Calculated properties

r²SCAN run on RuLaGe2 (space group No. 62) finished: Im ε_inter at ħω = 0.5 eV = 44, Im ε_inter at ħω = 0.75 eV = 44, Im ε_inter at ħω = 1 eV = 41, Im ε_inter at ħω = 1.25 eV = 28, Im ε_inter at ħω = 1.5 eV = 23, Im ε_inter at ħω = 2 eV = 18
r²SCAN run on GaIr2Mg4Si (space group No. 187) finished: Im ε_inter at ħω = 0.5 eV = 12, Im ε_inter at ħω = 0.75 eV = 9.1, Im ε_inter at ħω = 1 eV = 13, Im ε_inter at ħω = 1.25 eV = 11, Im ε_inter at ħω = 1.5 eV = 13, Im ε_inter at ħω = 2 eV = 15
r²SCAN run on Zn3Ru2 (space group No. 213) finished: Im ε_inter at ħω = 0.5 eV = 49, Im ε_inter at ħω = 0.75 eV = 38, Im ε_inter at ħω = 1 eV = 29, Im ε_inter at ħω = 1.25 eV = 38, Im ε_inter at ħω = 1.5 eV = 34, Im ε_inter at ħω = 2 eV = 32
r²SCAN run on LaPd3Ga4 (space group P4/mmm) finished: Im ε_inter at ħω = 3 eV = 8.7, Im ε_inter at ħω = 5 eV = 5.3
r²SCAN run on Pt8PdCa2Sr (space group No. 166) finished: Im ε_inter at ħω = 3 eV = 10, Im ε_inter at ħω = 5 eV = 5.4
r²SCAN run on BaNiHfS3 (space group Cmcm) finished: Im ε_inter at ħω = 0.5 eV = 3.4, Im ε_inter at ħω = 0.75 eV = 3.4, Im ε_inter at ħω = 1 eV = 4.8, Im ε_inter at ħω = 1.25 eV = 4.7, Im ε_inter at ħω = 1.5 eV = 4.0, Im ε_inter at ħω = 2 eV = 11
r²SCAN run on AlTaB4 (space group No. 71) finished: Im ε_inter at ħω = 3 eV = 13, Im ε_inter at ħω = 5 eV = 12
r²SCAN run on GaMn3Ti2 (space group No. 194) finished: Im ε_inter at ħω = 0.5 eV = 61, Im ε_inter at ħω = 0.75 eV = 50, Im ε_inter at ħω = 1 eV = 39, Im ε_inter at ħω = 1.25 eV = 33, Im ε_inter at ħω = 1.5 eV = 32, Im ε_inter at ħω = 2 eV = 25
r²SCAN run on Pt3Ir3Zr10 (space group No. 189) finished: Im ε_inter at ħω = 3 eV = 15, Im ε_inter at ħω = 5 eV = 11
r²SCAN run on Zn9Ca3Si2 (space group No. 71) finished: Im ε_inter at ħω = 3 eV = 14, Im ε_inter at ħω = 5 eV = 5.3
r²SCAN run on SnIn6Ca2 (space group No. 164) finished: Im ε_inter at ħω = 0.5 eV = 125, Im ε_inter at ħω = 0.75 eV = 76, Im ε_inter at ħω = 1 eV = 51, Im ε_inter at ħω = 1.25 eV = 40, Im ε_inter at ħω = 1.5 eV = 30, Im ε_inter at ħω = 2 eV = 21
r²SCAN run on Ga5Rh4Co (space group No. 123) finished: Im ε_inter at ħω = 3 eV = 12, Im ε_inter at ħω = 5 eV = 5.5
r²SCAN run on Al8RhSc2 (space group No. 123) finished: Im ε_inter at ħω = 0.5 eV = 31, Im ε_inter at ħω = 0.75 eV = 22, Im ε_inter at ħω = 1 eV = 27, Im ε_inter at ħω = 1.25 eV = 33, Im ε_inter at ħω = 1.5 eV = 25, Im ε_inter at ħω = 2 eV = 26
r²SCAN run on IrRh3Ca2Si4 (space group No. 115) finished: Im ε_inter at ħω = 0.5 eV = 67, Im ε_inter at ħω = 0.75 eV = 49, Im ε_inter at ħω = 1 eV = 38, Im ε_inter at ħω = 1.25 eV = 35, Im ε_inter at ħω = 1.5 eV = 20, Im ε_inter at ħω = 2 eV = 13
r²SCAN run on ZnTi3 (space group No. 59) finished: Im ε_inter at ħω = 3 eV = 15, Im ε_inter at ħω = 5 eV = 5.7
r²SCAN run on Pt4Pd4Rh (space group No. 139) finished: Im ε_inter at ħω = 3 eV = 12, Im ε_inter at ħω = 5 eV = 4.4